{"compound": "Ir2AgPt3Ni2Al8", "space_group": "Amm2", "method": "MACE-MPA-0 (machine-learned potential)", "cell volume [Å³]": 448.6, "number of atoms in the cell": 32, "volume per atom [Å³]": 14.02}
{"compound": "Na7C8S3", "space_group": "Pmm2", "method": "r2SCAN", "cell volume (18 atoms) [Å³]": 309.8}